Computed values

| Compound | Symmetry | Case | Functional | Remark | Surface ionization potential [eV] |
|---|---|---|---|---|---|
| TiO(SO4)·H2O | P212121 | (101) surface, ending in half a plane of O over 2 O and O, from the bulk band edges | r²SCAN | - | 8.2 |
| SrBeF4 | Cmcm | (100) surface | r²SCAN | - | 9.1 |
| LiTa3O8 | P21/c | (001) surface, ending in O over O, from the bulk band edges | HSE06 | - | 10.2 |
| Cu6Fe2SnS8 | P-4m2 | (100) surface, ending in CuSnS2 over Cu2S2, from the bulk band edges | r²SCAN | - | 5.4 |
| orthorhombic TaO2I | Cmcm | 2D slab, 2-layer slab | rev-vdW-DF2 | - | 5.7 |
| tetragonal Be2Er2SiO7 | P-42_1m | (100) facet | r²SCAN | 4f levels left out | 6.2 |
| triclinic TaZr2ScO8 | P-1 | (21-1) facet | r²SCAN | - | 7.1 |
| hexagonal GaScO3 | P6_3cm | (11-20) facet, outermost layer Ga3O5, subsurface O, from the bulk band edges | HSE06 | - | 7.4 |